Computed values

Within r²SCAN+rVV10, ZrGeO4 in I41/a is found to have a conventional cell volume of 250.3 Å³ and a number of formula units Z of 4.

Nd2Si2O7 in P21/c, no. 14 was studied in DFT (r2SCAN), where its unit-cell volume (44 atoms) equals 546.5 Å³.

Li11O2Br7 in I4/mmm, no. 139 was studied in DFT-PBE, where its conventional cell volume equals 682.8 Å³, its number of formula units Z equals 2 and its volume per atom equals 17.07 Å³.

Within DFT (r2SCAN), Y5Bi4S in I4/m is found to have a cell volume V (Z = 2) of 590.6 Å³.

Ba3Ir4Ge16 (barium iridium germanide) in I4/mmm, no. 139 was studied in r²SCAN+rVV10, where its volume of the conventional unit cell equals 950.8 Å³ and its number of atoms in the cell equals 46.

AuCu4In3 intermetallic in Pmm2, no. 25 was studied in PET-OMAD-S (machine-learned potential), where its unit-cell volume (8 atoms) equals 141.9 Å³.

Within PET-OMat-S+D3(BJ) (machine-learned potential), 3R-MoSSe in R3m, no. 160 is found to have a volume of the unit cell (hexagonal axes) of 166.4 Å³ and a number of atoms in the cell of 9.

In2Ga3P2Sb3 in R3m, no. 160 was studied in DFT-PBEsol, where its volume of the unit cell (hexagonal axes) equals 819.3 Å³ and its number of atoms in the cell equals 30.

Within r²SCAN+rVV10, Bi2SnS4 in C2/m is found to have a cell volume V (14 atoms) of 380.8 Å³ and a volume per atom of 27.20 Å³.

Within DFT-PBE, NbTaO4 (niobium tantalum oxide) in I-4m2, no. 119 is found to have a unit-cell volume of 144.2 Å³ and a number of formula units Z of 2.

Ba2Zr2SSe5 in Amm2, no. 38 was studied in DFT-PBE, where its unit cell volume equals 573.6 Å³, its number of formula units Z equals 2 and its volume per atom equals 28.68 Å³.

Hf3SiC2 in P63/mmc was studied in DFT (r2SCAN), where its unit cell volume equals 174.1 Å³ and its number of formula units Z equals 2.

SiO2 in P6222, no. 180 was studied in DFT-PBE, where its conventional cell volume equals 126.1 Å³ and its number of atoms in the cell equals 9.

CeMoO4Cl in Pc was studied in optB88-vdW, where its unit-cell volume (Z = 4) equals 436.5 Å³.

Within vdW-DF-cx, GeCoSi in F-43m is found to have a volume of the unit cell (12 atoms) of 167.3 Å³.

Ag3Sn4 intermetallic in C2/m, no. 12 was studied in SevenNet-l3i5 (machine-learned potential), where its conventional cell volume (Z = 2) equals 338.4 Å³.

CoPdAu2In intermetallic in P3m1, no. 156 was studied in DFT (r2SCAN), where its conventional cell volume (5 atoms) equals 91.22 Å³.

Na2Zn intermetallic in I4/mcm, no. 140 was studied in MACE-MPA-0 (machine-learned potential) (remark: doubtful: it relaxed to a cell whose proportions differ from the given one's by over 8%), where its unit cell volume equals 326.0 Å³ and its number of atoms in the cell equals 12.

Y3MnGa3Ge2 in P-62m was studied in DFT (r2SCAN), where its cell volume V equals 177.8 Å³, its number of formula units Z equals 1 and its volume per atom equals 19.76 Å³.

Within MEAM (force field), δ-Pd2Al3 is found to have a cell volume of 74.22 Å³ and a number of formula units Z of 1.

YTiGe (yttrium titanium germanide) in I4/mmm, no. 139 was studied in DFT (r2SCAN), where its unit cell volume equals 254.0 Å³ and its number of formula units Z equals 4.

BaNi3Li2 intermetallic in P6/mmm, no. 191 was studied in rev-vdW-DF2, where its conventional cell volume equals 94.13 Å³ and its number of formula units Z equals 1.

Within DFT-PBEsol, Mo4GaSe8 (molybdenum gallium selenide) in F-43m, no. 216 is found to have a cell volume V of 1037 Å³ and a number of formula units Z of 4.

Within DFT (r2SCAN), CsAlAs2S5 in P1, no. 1 is found to have a cell volume of 253.7 Å³, a number of formula units Z of 1 and a volume per atom of 28.19 Å³.